Calculated properties

Q: What does r²SCAN+rVV10 give for SnH3F9 (Cc, No. 9)?
A: The principal component of the electric field gradient at the tin site is -18.2 ×10²¹ V/m² and the EFG asymmetry (Sn) is 0.79.